Calculated properties

Bi$_2$Te$_2$O$_7$ (C2/m); PET-MAD-S 1.6+D3(BJ) (machine-learned potential); volume of the conventional unit cell (22 atoms): 354.8 Å³